r²SCAN+rVV10 shifted to the HSE06 gap predicts that triclinic C5H5N2NaO4 (#2) has a theoretical E_onset − E_g of 0.52 eV, a direct absorption onset at α = 10 μm⁻¹ of 3.09 eV and an absorption coefficient at 589 nm from direct transitions of 0.00 per μm. r²SCAN+U shifted to the HSE06 gap gives La3Co2O9 (Cc) a theoretical E_onset − E_g of 0.01 eV, a direct absorption onset at α = 10 μm⁻¹ of 2.04 eV, an absorption coefficient at 589 nm from direct transitions of 12 per μm and an ideal solar conversion efficiency of a 0.5 micron thick PV cell without phonon-assisted absorption of 24.4 %. r²SCAN+U shifted to the HSE06 gap predicts that tetragonal WCrSr2O6 (#139) has a theoretical E_onset − E_g of 1.90 eV, a direct absorption onset at α = 10 μm⁻¹ of 3.04 eV, an absorption coefficient at 589 nm from direct transitions of 0.11 per μm and an ideal solar conversion efficiency of a 0.5 micron thick PV cell without phonon-assisted absorption of 2.6 %. r²SCAN+U+rVV10 shifted to the HSE06 gap predicts that NaMoCl6 (P42/m) has a theoretical E_onset − E_g of 0.14 eV, a direct absorption onset at α = 10 μm⁻¹ of 2.14 eV, an absorption coefficient at 589 nm from direct transitions of 6.8 per μm and an ideal solar conversion efficiency of a 0.5 micron thick PV cell without phonon-assisted absorption of 20.5 %. r²SCAN+rVV10 shifted to the HSE06 gap predicts that trigonal ReTlNaBr6 (#163) has a theoretical E_onset − E_g of 0.04 eV, a direct absorption onset at α = 10 μm⁻¹ of 2.67 eV, an absorption coefficient at 589 nm from direct transitions of 0.00 per μm and an ideal solar conversion efficiency of a 0.5 micron thick PV cell without phonon-assisted absorption of 12.6 %. r²SCAN+rVV10 shifted to the HSE06 gap gives orthorhombic ScCuBaTeSe2 (#63) a theoretical E_onset − E_g of 0.97 eV, a direct absorption onset at α = 10 μm⁻¹ of 2.42 eV, an absorption coefficient at 589 nm from direct transitions of 2.0 per μm and an ideal solar conversion efficiency of a 0.5 micron thick PV cell without phonon-assisted absorption of 17.2 %. r²SCAN+rVV10 shifted to the HSE06 gap predicts that SbNS2F6 (C2/m) has a theoretical E_onset − E_g of 0.02 eV, a direct absorption onset at α = 10 μm⁻¹ of 3.49 eV, an absorption coefficient at 589 nm from direct transitions of 0.00 per μm and an ideal solar conversion efficiency of a 0.5 micron thick PV cell without phonon-assisted absorption of 1.5 %. r²SCAN+rVV10 shifted to the HSE06 gap predicts that trigonal Ra3PoSe2 (#164) has a theoretical E_onset − E_g of 0.15 eV, a direct absorption onset at α = 10 μm⁻¹ of 2.94 eV, an absorption coefficient at 589 nm from direct transitions of 0.00 per μm and an ideal solar conversion efficiency of a 0.5 micron thick PV cell without phonon-assisted absorption of 11.7 %. r²SCAN+U shifted to the HSE06 gap gives monoclinic Mn4CsO8 (#12) a theoretical E_onset − E_g of 0.71 eV, an absorption coefficient at 589 nm from direct transitions of 0.00 per μm and an ideal solar conversion efficiency of a 0.5 micron thick PV cell without phonon-assisted absorption of 8.6 %. r²SCAN+U shifted to the HSE06 gap gives triclinic MgFe4P4O16 (#2) a theoretical E_onset − E_g of 0.18 eV, a direct absorption onset at α = 10 μm⁻¹ of 4.02 eV, an absorption coefficient at 589 nm from direct transitions of 0.00 per μm and an ideal solar conversion efficiency of a 0.5 micron thick PV cell without phonon-assisted absorption of 3.3 %. r²SCAN+U shifted to the HSE06 gap predicts that orthorhombic Ti2CaO4 (#59) has a theoretical E_onset − E_g of 0.20 eV, a direct absorption onset at α = 10 μm⁻¹ of 2.57 eV, an absorption coefficient at 589 nm from direct transitions of 0.00 per μm and an ideal solar conversion efficiency of a 0.5 micron thick PV cell without phonon-assisted absorption of 15.5 %. r²SCAN shifted to the HSE06 gap with spin–orbit coupling gives tetragonal NpPaO6 (#139) a theoretical E_onset − E_g of 0.59 eV, a direct absorption onset at α = 10 μm⁻¹ of 4.15 eV, an absorption coefficient at 589 nm from direct transitions of 0.00 per μm and an ideal solar conversion efficiency of a 0.5 micron thick PV cell without phonon-assisted absorption of 7.3 %. r²SCAN+rVV10 shifted to the HSE06 gap gives Ca2AsP (P-6m2) a theoretical E_onset − E_g of 1.59 eV, a direct absorption onset at α = 10 μm⁻¹ of 2.44 eV, an absorption coefficient at 589 nm from direct transitions of 0.73 per μm and an ideal solar conversion efficiency of a 0.5 micron thick PV cell without phonon-assisted absorption of 4.0 %. r²SCAN+rVV10 shifted to the HSE06 gap gives monoclinic Ba2SiAs2 (#14) a theoretical E_onset − E_g of 0.38 eV, a direct absorption onset at α = 10 μm⁻¹ of 1.81 eV, an absorption coefficient at 589 nm from direct transitions of 20 per μm and an ideal solar conversion efficiency of a 0.5 micron thick PV cell without phonon-assisted absorption of 18.8 %. r²SCAN+rVV10 shifted to the HSE06 gap predicts that rhombohedral HfHSeI (#160) has a theoretical E_onset − E_g of 0.46 eV, a direct absorption onset at α = 10 μm⁻¹ of 2.99 eV, an absorption coefficient at 589 nm from direct transitions of 0.00 per μm and an ideal solar conversion efficiency of a 0.5 micron thick PV cell without phonon-assisted absorption of 4.2 %. r²SCAN+rVV10 shifted to the HSE06 gap predicts that monoclinic PbNaKS2 (#12) has a theoretical E_onset − E_g of 0.21 eV, a direct absorption onset at α = 10 μm⁻¹ of 3.20 eV, an absorption coefficient at 589 nm from direct transitions of 0.00 per μm and an ideal solar conversion efficiency of a 0.5 micron thick PV cell without phonon-assisted absorption of 9.7 %. r²SCAN shifted to the HSE06 gap gives monoclinic TiPtSr2O6 (#14) a theoretical E_onset − E_g of 0.19 eV, a direct absorption onset at α = 10 μm⁻¹ of 3.81 eV, an absorption coefficient at 589 nm from direct transitions of 0.00 per μm and an ideal solar conversion efficiency of a 0.5 micron thick PV cell without phonon-assisted absorption of 6.3 %. r²SCAN+rVV10 shifted to the HSE06 gap predicts that orthorhombic K2GeP2 (#72) has a theoretical E_onset − E_g of 0.38 eV, a direct absorption onset at α = 10 μm⁻¹ of 2.81 eV, an absorption coefficient at 589 nm from direct transitions of 0.00 per μm and an ideal solar conversion efficiency of a 0.5 micron thick PV cell without phonon-assisted absorption of 14.2 %. r²SCAN+rVV10 shifted to the HSE06 gap gives orthorhombic ScAuCaTe3 (#63) a theoretical E_onset − E_g of 0.13 eV, a direct absorption onset at α = 10 μm⁻¹ of 1.99 eV, an absorption coefficient at 589 nm from direct transitions of 17 per μm and an ideal solar conversion efficiency of a 0.5 micron thick PV cell without phonon-assisted absorption of 24.9 %. r²SCAN shifted to the HSE06 gap gives Pb2OsO5(OH) (Cm) a theoretical E_onset − E_g of 0.14 eV, a direct absorption onset at α = 10 μm⁻¹ of 1.46 eV, an absorption coefficient at 589 nm from direct transitions of 23 per μm and an ideal solar conversion efficiency of a 0.5 micron thick PV cell without phonon-assisted absorption of 28.7 %. r²SCAN shifted to the HSE06 gap predicts that CoAuS2 (R-3m) has a theoretical E_onset − E_g of 1.41 eV, a direct absorption onset at α = 10 μm⁻¹ of 2.75 eV, an absorption coefficient at 589 nm from direct transitions of 0.00 per μm and an ideal solar conversion efficiency of a 0.5 micron thick PV cell without phonon-assisted absorption of 3.4 %. r²SCAN+rVV10 shifted to the HSE06 gap gives monoclinic TiSc2Rb3Te6 (#12) a theoretical E_onset − E_g of 0.45 eV, a direct absorption onset at α = 10 μm⁻¹ of 2.45 eV, an absorption coefficient at 589 nm from direct transitions of 6.4 per μm and an ideal solar conversion efficiency of a 0.5 micron thick PV cell without phonon-assisted absorption of 23.0 %. r²SCAN+rVV10 shifted to the HSE06 gap gives orthorhombic PdCs2H2 (#58) a theoretical E_onset − E_g of 0.19 eV, a direct absorption onset at α = 10 μm⁻¹ of 2.70 eV, an absorption coefficient at 589 nm from direct transitions of 0.00 per μm and an ideal solar conversion efficiency of a 0.5 micron thick PV cell without phonon-assisted absorption of 12.6 %. r²SCAN+rVV10 shifted to the HSE06 gap gives triclinic PdK4As2S8 (#2) a theoretical E_onset − E_g of 0.22 eV, a direct absorption onset at α = 10 μm⁻¹ of 3.51 eV, an absorption coefficient at 589 nm from direct transitions of 0.00 per μm and an ideal solar conversion efficiency of a 0.5 micron thick PV cell without phonon-assisted absorption of 5.1 %. r²SCAN shifted to the HSE06 gap gives monoclinic RhBaCsO3 (#12) a theoretical E_onset − E_g of 0.74 eV, a direct absorption onset at α = 10 μm⁻¹ of 2.93 eV, an absorption coefficient at 589 nm from direct transitions of 0.30 per μm and an ideal solar conversion efficiency of a 0.5 micron thick PV cell without phonon-assisted absorption of 11.3 %. r²SCAN+U shifted to the HSE06 gap gives monoclinic SnCrLi4O6 (#5) a theoretical E_onset − E_g of 0.11 eV, a direct absorption onset at α = 10 μm⁻¹ of 3.05 eV, an absorption coefficient at 589 nm from direct transitions of 0.00 per μm and an ideal solar conversion efficiency of a 0.5 micron thick PV cell without phonon-assisted absorption of 8.5 %. r²SCAN shifted to the HSE06 gap with spin–orbit coupling gives trigonal AgTlTeBr6 (#149) a theoretical E_onset − E_g of 0.28 eV, a direct absorption onset at α = 10 μm⁻¹ of 2.64 eV, an absorption coefficient at 589 nm from direct transitions of 0.00 per μm and an ideal solar conversion efficiency of a 0.5 micron thick PV cell without phonon-assisted absorption of 14.1 %. r²SCAN+U shifted to the HSE06 gap gives K2Ni3PdF12 (R-3m) a theoretical E_onset − E_g of 0.07 eV, a direct absorption onset at α = 10 μm⁻¹ of 3.15 eV, an absorption coefficient at 589 nm from direct transitions of 1.7 per μm and an ideal solar conversion efficiency of a 0.5 micron thick PV cell without phonon-assisted absorption of 19.9 %. r²SCAN+U shifted to the HSE06 gap gives triclinic V4CoCuO12 (#1) a theoretical E_onset − E_g of 0.27 eV, a direct absorption onset at α = 10 μm⁻¹ of 4.15 eV, an absorption coefficient at 589 nm from direct transitions of 0.00 per μm and an ideal solar conversion efficiency of a 0.5 micron thick PV cell without phonon-assisted absorption of 4.4 %. r²SCAN+rVV10 shifted to the HSE06 gap predicts that monoclinic Tl2Se5 (#12) has a theoretical E_onset − E_g of 0.12 eV, a direct absorption onset at α = 10 μm⁻¹ of 1.41 eV, an absorption coefficient at 589 nm from direct transitions of 34 per μm and an ideal solar conversion efficiency of a 0.5 micron thick PV cell without phonon-assisted absorption of 21.8 %. r²SCAN shifted to the HSE06 gap predicts that orthorhombic In2Ba2O5 (#25) has a theoretical E_onset − E_g of 1.24 eV, a direct absorption onset at α = 10 μm⁻¹ of 3.75 eV, an absorption coefficient at 589 nm from direct transitions of 0.00 per μm and an ideal solar conversion efficiency of a 0.5 micron thick PV cell without phonon-assisted absorption of 2.9 %. r²SCAN+rVV10 shifted to the HSE06 gap gives monoclinic KSbS3 (#4) a theoretical E_onset − E_g of 0.11 eV, a direct absorption onset at α = 10 μm⁻¹ of 2.80 eV, an absorption coefficient at 589 nm from direct transitions of 0.00 per μm and an ideal solar conversion efficiency of a 0.5 micron thick PV cell without phonon-assisted absorption of 10.9 %.